Computed values

AuAgZn2 (space group Fm-3m, #225) by revPBE => cell volume (Z = 4) 262.7 Å³
LiTiZn2 (space group Fm-3m) by r²SCAN => cell volume V 233.0 Å³, number of formula units Z 4, volume per atom 14.56 Å³
TaRuAs (space group F-43m) by r²SCAN => unit cell volume 209.6 Å³, number of atoms in the cell 12
V3W (space group Cmcm, #63) by r²SCAN+rVV10 => volume of the unit cell (Z = 4) 220.3 Å³
ScInN2 (space group P4/mmm, #123) by r²SCAN => unit cell volume 48.18 Å³, number of atoms in the cell 4
BN (space group P-6m2, #187) by rev-vdW-DF2 => volume of the unit cell (Z = 2) 35.36 Å³
V5MoRu4 (space group P4/mmm, #123) by r²SCAN+rVV10 => unit cell volume (10 atoms) 134.1 Å³, volume per atom 13.41 Å³
antifluorite Mg2Ge by PBE => unit-cell volume (12 atoms) 264.8 Å³, volume per atom 22.06 Å³
B2 ScRu (space group Pm-3m, #221) by rVV10 => cell volume V (2 atoms) 33.64 Å³
Pd3TeS5 (space group Cm) by vdW-DF-cx => volume of the unit cell (18 atoms) 331.4 Å³
PbHg5Cd12Se6S12 (space group Cm) by r²SCAN+rVV10 => conventional cell volume 1924 Å³, number of atoms in the cell 72
alpha-GeTe (space group R3m) by PBE => volume of the conventional unit cell (hexagonal axes) 170.6 Å³, number of formula units Z 3
In4GaAlN6 (space group P3m1, #156) by PBEsol => unit-cell volume (Z = 1) 167.3 Å³, volume per atom 13.94 Å³
Cr5ReSi2 (space group P-4m2, #115) by r²SCAN => unit cell volume (8 atoms) 96.80 Å³, volume per atom 12.10 Å³
Al3InAsSb3 (space group R3m, #160) by PBEsol => volume of the unit cell (hexagonal axes) 689.3 Å³, number of formula units Z 3, volume per atom 28.72 Å³
CdBr (space group P-3m1, #164) by r²SCAN+rVV10 => unit cell volume (Z = 2) 121.9 Å³
Ru4HfZrSi4 (space group P4/mmm, #123) by SCAN => unit cell volume 151.6 Å³, number of formula units Z 1, volume per atom 15.16 Å³
YNi6Ge4 (space group R-3m, #166) by r²SCAN => volume of the unit cell (hexagonal axes, Z = 3) 437.6 Å³
Ba2SiS5 (space group Cm, #8) by r²SCAN => unit cell volume 432.8 Å³, number of formula units Z 2
SrMnF4 (space group I4/mcm, #140) by PBE => volume of the unit cell 365.7 Å³, number of atoms in the cell 24, volume per atom 15.24 Å³
ReTc3 (space group P-6m2, #187) by r²SCAN => volume of the conventional unit cell (4 atoms) 57.32 Å³, volume per atom 14.33 Å³
Sc3Cu3SeS5 (space group P31m, #157) by PET-OMat-S (machine-learned potential) => unit cell volume 225.9 Å³, number of atoms in the cell 12
GaAlPSb (space group P3m1, #156) by LDA => volume of the conventional unit cell 94.83 Å³, number of formula units Z 1, volume per atom 23.71 Å³
Bi2TiFeO6 (space group Amm2, #38) by PBE => unit cell volume 313.1 Å³, number of formula units Z 2
BeAlVSiO4(PO4) (space group P3, #143) by r²SCAN+U => volume of the conventional unit cell (13 atoms) 145.0 Å³, volume per atom 11.15 Å³
In5Bi2 (space group C2/m) by r²SCAN+rVV10 => unit cell volume 788.5 Å³, number of formula units Z 4, volume per atom 28.16 Å³
SrNi2P4 (space group Fddd, #70) by PBE => cell volume (Z = 8) 949.8 Å³
MgCdPb2P4 (space group I-4, #82) by r²SCAN+rVV10 => unit-cell volume 423.0 Å³, number of atoms in the cell 16
ScZrSi2 (space group Amm2, #38) by r²SCAN => unit cell volume (8 atoms) 142.5 Å³
Co2F5 (space group Cc) by r²SCAN+U => unit cell volume 326.5 Å³, number of formula units Z 4
Sn2TeBr2 (space group R-3m, #166) by r²SCAN+rVV10 => unit cell volume (hexagonal axes, 15 atoms) 495.9 Å³
Li2ZnSiSe4 (space group I-4) by OFR2 => volume of the unit cell 354.8 Å³, number of atoms in the cell 16, volume per atom 22.18 Å³